Simulation summary

monoclinic radium platinum oxide RaPtO3 (C2/m, No. 12) by vdW-DF3-opt2 => volume of the unit cell (20 atoms) 321.0 Å³, volume per atom 16.05 Å³
KNO3 (R3m) by DFT-r2SCAN => volume of the unit cell (hexagonal axes) 226.5 Å³, number of atoms in the cell 15, volume per atom 15.10 Å³
La21Mn8Si7C12 (Fm-3m) by DFT-r2SCAN => volume of the unit cell 4245 Å³, number of formula units Z 4
ZrSi2C3 (P63mc) by SevenNet-0 (machine-learned potential) => volume of the unit cell (Z = 2) 147.8 Å³, volume per atom 12.32 Å³
monoclinic Na6H2ClF3 (Cm, No. 8) by SevenNet-l3i5 (machine-learned potential) => volume of the unit cell 360.6 Å³, number of formula units Z 2
hexagonal germanium(II) telluride (P63/mmc, No. 194) by r2SCAN+D4 => volume of the unit cell 106.0 Å³, number of atoms in the cell 4
tetragonal thallium potassium lead iodide TlKPb2I6 (P4/mmm, No. 123) by PET-MAD-S 1.6 (machine-learned potential) => volume of the unit cell (Z = 1) 496.6 Å³, volume per atom 49.66 Å³
monoclinic potassium iodate (Pc, No. 7) by DFT-r2SCAN => volume of the unit cell 356.0 Å³, number of atoms in the cell 20, volume per atom 17.80 Å³
inverse perovskite InLa3N by DFT-PBEsol => volume of the unit cell 129.9 Å³, number of formula units Z 1
Na4Mg3ZnH12 (P-1) by DFT-r2SCAN => volume of the unit cell (20 atoms) 211.2 Å³
monoclinic CsPN2 (C2/c, No. 15) by DFT-HSE06 => volume of the unit cell 321.9 Å³, number of atoms in the cell 16, volume per atom 20.12 Å³
tetragonal indium gallium aluminum nitride InGa5Al2N8 (I-4m2, No. 119) by DFT-PBEsol => volume of the unit cell (32 atoms) 371.8 Å³, volume per atom 11.62 Å³
rutile hafnium(IV) oxide by r2SCAN+D3(BJ)-ATM => volume of the unit cell (Z = 2) 75.07 Å³
rhombohedral Mg2SiGeO6 (R3, No. 146) by MACE-MPA-0 (machine-learned potential) => volume of the unit cell (hexagonal axes, 30 atoms) 283.7 Å³, volume per atom 9.456 Å³
rhombohedral distrontium nitride (R-3m, No. 166) by optB88-vdW => volume of the unit cell (hexagonal axes, Z = 3) 261.0 Å³
orthorhombic TiTaMo intermetallic (Imma, No. 74) by PET-OMAD-S (machine-learned potential) => volume of the unit cell (12 atoms) 197.4 Å³, volume per atom 16.45 Å³
monoclinic gallium aluminum phosphide GaAlP2 (P2/m, No. 10) by GFN1-xTB (tight binding) => volume of the unit cell 184.3 Å³, number of atoms in the cell 8
trigonal CsTa3O12Se2 (P-3m1, No. 164) by B3LYP => volume of the unit cell 298.4 Å³, number of formula units Z 1
monoclinic Sn2STe3 (Cm, No. 8) by SCAN+rVV10 => volume of the unit cell (12 atoms) 432.8 Å³, volume per atom 36.07 Å³
rhombohedral HgMg5SSe5 (R3, No. 146) by DFT-HSE06 => volume of the unit cell (hexagonal axes) 940.1 Å³, number of atoms in the cell 36, volume per atom 26.11 Å³
AuZnGa (F-43m) by DFT-r2SCAN => volume of the unit cell (12 atoms) 220.2 Å³
rhombohedral cadmium mercury zinc sulfide CdHg3ZnS5 (R3m, No. 160) by AM05 => volume of the unit cell (hexagonal axes) 728.8 Å³, number of formula units Z 3
tetragonal strontium gold indium germanide SrAuIn2Ge (I4mm, No. 107) by BEEF-vdW => volume of the unit cell 263.5 Å³, number of atoms in the cell 10
Cs2AgVS4 (Fddd) by SCAN => volume of the unit cell 1997 Å³, number of atoms in the cell 64
monoclinic magnesium cadmium zinc telluride Mg2CdZnTe4 (Cm, No. 8) by DFT-PBEsol => volume of the unit cell (16 atoms) 514.5 Å³, volume per atom 32.16 Å³
trigonal ZnHgSeTe (P3m1, No. 156) by Stillinger-Weber (force field) => volume of the unit cell 112.9 Å³, number of formula units Z 1
tetragonal Sr2IrPt3In4 intermetallic (P-4m2, No. 115) by PET-OMAD-S (machine-learned potential) => volume of the unit cell 224.5 Å³, number of atoms in the cell 10
trigonal lutetium silver selenide LuAgSe2 (P-3m1, No. 164) by r2SCAN+rVV10 => volume of the unit cell 91.84 Å³, number of atoms in the cell 4
tetragonal TaRhPt2 intermetallic (P4/mmm, No. 123) by DFT-r2SCAN => volume of the unit cell 60.79 Å³, number of atoms in the cell 4
orthorhombic niobium vanadium sulfide Nb2VS4 (Pmma, No. 51) by DFT-r2SCAN => volume of the unit cell (14 atoms) 241.5 Å³
triclinic CdAg2GeTeSe3 (P1, No. 1) by r2SCAN+rVV10 => volume of the unit cell 215.2 Å³, number of atoms in the cell 8
orthorhombic iridium ruthenium oxide Ir3RuO8 (Immm, No. 71) by DFT-PBEsol => volume of the unit cell (24 atoms) 250.8 Å³